Simulation summary

[r²SCAN] Co2 Ru1 Sc3 (P4/mmm, tetragonal): energy above hull = 9 meV/atom, cohesive energy = 5.03 eV/atom, states at Fermi level = 0.42 per eV per atom, unenhanced Sommerfeld coefficient = 5.94 mJ/(mol K²), density = 6.20 g/cm³
[r²SCAN] Ag3 Hf2 Pt1 (P4mm, tetragonal): energy above hull = 83 meV/atom, cohesive energy = 4.86 eV/atom, states at Fermi level = 0.27 per eV per atom, unenhanced Sommerfeld coefficient = 3.84 mJ/(mol K²), density = 13.42 g/cm³, formation energy with spin-orbit coupling = -0.356 eV/atom
[r²SCAN] ZnGa4As4S (R3m): vibrational entropy (50 K) = 37 J/(mol K), vibrational entropy (100 K) = 108 J/(mol K), vibrational entropy (200 K) = 233 J/(mol K), vibrational entropy (298 K) = 321 J/(mol K), vibrational entropy (600 K) = 489 J/(mol K), vibrational entropy (1000 K) = 614 J/(mol K)
[r²SCAN] Rh5Al (Cmmm): energy above hull = 67 meV/atom, cohesive energy = 5.45 eV/atom, states at Fermi level = 1.08 per eV per atom, unenhanced Sommerfeld coefficient = 15.24 mJ/(mol K²), density = 10.94 g/cm³
[r²SCAN] K1 La2 O6 Ta1 (C2/m, monoclinic): isochoric heat capacity (50 K) = 42 J/(mol K), isochoric heat capacity (100 K) = 102 J/(mol K), isochoric heat capacity (200 K) = 171 J/(mol K), isochoric heat capacity (298 K) = 204 J/(mol K), isochoric heat capacity (600 K) = 235 J/(mol K), isochoric heat capacity (1000 K) = 244 J/(mol K)
[r²SCAN] Ag1 Al1 Au4 (Cmmm, orthorhombic): energy above hull = 23 meV/atom, cohesive energy = 3.53 eV/atom, states at Fermi level = 0.30 per eV per atom, unenhanced Sommerfeld coefficient = 4.20 mJ/(mol K²), density = 14.19 g/cm³, formation energy with spin-orbit coupling = -0.175 eV/atom
[r²SCAN] YAg4Al (F-43m): energy above hull = 115 meV/atom, cohesive energy = 3.35 eV/atom, states at Fermi level = 0.08 per eV per atom, unenhanced Sommerfeld coefficient = 1.20 mJ/(mol K²), density = 7.81 g/cm³
[PBEsol+DMFT] TiWMo4Cr2C8 (Fmm2): electronic heat capacity coefficient γ = 18.35 mJ/(mol K²)
[PBEsol+DMFT] Co7 Ti2, thin (001)-oriented layer, about 12 Å thick, with Ni for the outermost Co: electronic heat capacity coefficient γ = 65.682 mJ/(mol K²)
[PET-OMAD-S (machine-learned potential)] pyrite-type magnesium ditelluride (MgTe2): mean linear thermal expansion coefficient at 300 K = 14.66 10⁻⁶/K, mean Grüneisen parameter at 300 K = 1.289, heat capacity at constant pressure at 300 K = 72.99 J/(mol K), entropy at 298.15 K = 122.67 J/(mol K)
[r²SCAN+U] B6 Ba2 Co1 O12 (R-3, rhombohedral): vibrational entropy (50 K) = 27 J/(mol K), vibrational entropy (100 K) = 99 J/(mol K), vibrational entropy (200 K) = 235 J/(mol K), vibrational entropy (298 K) = 346 J/(mol K), vibrational entropy (600 K) = 607 J/(mol K), vibrational entropy (1000 K) = 840 J/(mol K)
[r²SCAN] Ti3Fe2In (P4/mmm): energy above hull = 26 meV/atom, cohesive energy = 4.51 eV/atom, states at Fermi level = 0.55 per eV per atom, unenhanced Sommerfeld coefficient = 7.80 mJ/(mol K²), density = 6.62 g/cm³
[r²SCAN] Hf2Pd3Pt (P4mm): energy above hull = 86 meV/atom, cohesive energy = 6.03 eV/atom, states at Fermi level = 0.57 per eV per atom, unenhanced Sommerfeld coefficient = 7.98 mJ/(mol K²), density = 14.25 g/cm³, formation energy with spin-orbit coupling = -0.901 eV/atom
[r²SCAN, harmonic] V3Co2SiO (Fd-3m): ratio of the lowest phonon gap's upper edge to its lower (1 if there is no gap) by r2SCAN = 1.18, zero-point energy by r2SCAN = 54.3 meV per atom, vibrational entropy at 298 K by r2SCAN = 142.8 J/(mol K), harmonic heat capacity per volume at 298 K by r2SCAN = 3.22 MJ/(m³·K)
[r²SCAN] ordered SrPd2Ga1.5Al0.5 (P-4m2, tetragonal): energy above hull = 30 meV/atom, cohesive energy = 3.97 eV/atom, states at Fermi level = 0.50 per eV per atom, unenhanced Sommerfeld coefficient = 5.95 mJ/(mol K²), density = 6.97 g/cm³
[r²SCAN] ordered CoIn0.5Ga0.5 (P4/mmm, tetragonal): energy above hull = 121 meV/atom, cohesive energy = 3.65 eV/atom, states at Fermi level = 0.43 per eV per atom, unenhanced Sommerfeld coefficient = 2.02 mJ/(mol K²), density = 9.29 g/cm³
[r²SCAN] Ce1 N2 S1 Ta1 (P4mm, tetragonal): energy above hull = 77 meV/atom, cohesive energy = 6.57 eV/atom, states at Fermi level = 0.41 per eV per atom, unenhanced Sommerfeld coefficient = 4.85 mJ/(mol K²), density = 7.16 g/cm³, formation energy with spin-orbit coupling = -1.678 eV/atom
[PBEsol+DMFT] C1 Cr2 Zn1 (R-3m, rhombohedral): electronic heat capacity coefficient γ = 12.492 mJ/(mol K²)
[r²SCAN] Ni1 P1 V1 (Pnma, orthorhombic): isochoric heat capacity (50 K) = 7.2 J/(mol K), isochoric heat capacity (100 K) = 29.4 J/(mol K), isochoric heat capacity (200 K) = 55.5 J/(mol K), isochoric heat capacity (298 K) = 64.8 J/(mol K), isochoric heat capacity (600 K) = 72.0 J/(mol K), isochoric heat capacity (1000 K) = 73.8 J/(mol K)
[PBEsol+DMFT] V2 W1 (Fmmm, orthorhombic): electronic heat capacity coefficient γ = 10.539 mJ/(mol K²)
[r²SCAN+U] C2 Ca1 Ni1 O6 (R-3, rhombohedral): isochoric heat capacity (50 K) = 20 J/(mol K), isochoric heat capacity (100 K) = 68 J/(mol K), isochoric heat capacity (200 K) = 124 J/(mol K), isochoric heat capacity (298 K) = 155 J/(mol K), isochoric heat capacity (600 K) = 206 J/(mol K), isochoric heat capacity (1000 K) = 230 J/(mol K)
[r²SCAN+rVV10] In2 Mg3 Se6 (R3, rhombohedral): vibrational entropy (50 K) = 64 J/(mol K), vibrational entropy (100 K) = 156 J/(mol K), vibrational entropy (200 K) = 301 J/(mol K), vibrational entropy (298 K) = 400 J/(mol K), vibrational entropy (600 K) = 585 J/(mol K), vibrational entropy (1000 K) = 724 J/(mol K)
[PBEsol+DMFT] FeRhCo4 (Amm2): electronic heat capacity coefficient γ = 67.14 mJ/(mol K²)
[PBEsol+DMFT] Hf1 Li1 Ni1 (I4mm, tetragonal): electronic heat capacity coefficient γ = 3.324 mJ/(mol K²)